Computed values

| compound | symmetry | functional | result |
|---|---|---|---|
| Zr6SiGe5 | C2 | PET-OMAD-S (machine-learned potential) | cell volume 435.5 Å³; number of formula units Z 2; volume per atom 18.15 Å³ |
| Li4SiO4 | P42/m | r2SCAN | volume of the unit cell 352.1 Å³; number of atoms in the cell 36 |
| Mn5Au7 | C2/m, No. 12 | r2SCAN | cell volume V 400.1 Å³; number of formula units Z 2 |
| Cd3CoCr8S16 | P63mc | r2SCAN | volume of the unit cell 1053 Å³; number of atoms in the cell 56; volume per atom 18.81 Å³ |
| Sc5TaN6 | C2/m | r2SCAN | cell volume V (Z = 2) 266.6 Å³ |
| Hf2Ru6B | Fm-3m | r2SCAN | volume of the unit cell (Z = 4) 511.9 Å³ |
| BaPd3Ga2 | P6/mmm, No. 191 | r2SCAN | unit cell volume 115.6 Å³; number of formula units Z 1 |
| Sr3Sc2HfAs6 | C2/m, No. 12 | r²SCAN+rVV10 | volume of the conventional unit cell 595.9 Å³; number of atoms in the cell 24 |
| CsNaSe | F-43m, No. 216 | PBE+D3(BJ)+SOC | unit-cell volume (Z = 4) 456.6 Å³; volume per atom 38.05 Å³ |
| 1T-GeS2 | - | HSE06+D3 | unit cell volume (Z = 1) 56.19 Å³ |
| PbSiCSn | R3m, No. 160 | rev-vdW-DF2 | cell volume V (hexagonal axes) 239.6 Å³; number of atoms in the cell 12 |
| BaLa2Ir | R-3m | r2SCAN | volume of the conventional unit cell (hexagonal axes, Z = 3) 497.3 Å³ |
| Al5As4Sb | R3m, No. 160 | GFN1-xTB (tight binding) | unit cell volume (hexagonal axes) 671.7 Å³; number of formula units Z 3 |
| Y4P2Se3 | P-6m2, No. 187 | r2SCAN | unit cell volume (Z = 1) 243.5 Å³ |
| Ag2CuIn | P3m1, No. 156 | WC | conventional cell volume 68.82 Å³; number of formula units Z 1; volume per atom 17.21 Å³ |
| BaCaTe2 | P4/mmm, No. 123 | HSE06 | unit cell volume 154.4 Å³; number of atoms in the cell 4 |
| LiCo5 | Cmmm, No. 65 | r2SCAN | conventional cell volume 130.3 Å³; number of atoms in the cell 12 |
| CN | Pnnm | optB88-vdW | cell volume (Z = 4) 51.17 Å³ |
| ScAl3N4 | P3m1, No. 156 | PET-OMat-S+D3(BJ) (machine-learned potential) | unit-cell volume 90.65 Å³; number of atoms in the cell 8 |
| MgLa2FeO6 | R-3, No. 148 | HSE06 | conventional cell volume (hexagonal axes, Z = 3) 342.8 Å³ |
| beta-Zn2V2O7 | - | LDA | unit-cell volume (22 atoms) 255.7 Å³ |
| Te | C2, No. 5 | PBEsol | conventional cell volume 190.2 Å³; number of atoms in the cell 6 |
| HfCr2SiC4 | P3m1, No. 156 | PBEsol | cell volume V 90.57 Å³; number of atoms in the cell 8 |
| SiS2 | I4/mcm | r²SCAN+D3(BJ) | unit-cell volume 311.5 Å³; number of atoms in the cell 12; volume per atom 25.96 Å³ |